1. Sb2SeSI2 [Pmn21]: SevenNet-0+D3(BJ) (machine-learned potential) unit cell volume 385.2 Å³, number of formula units Z 2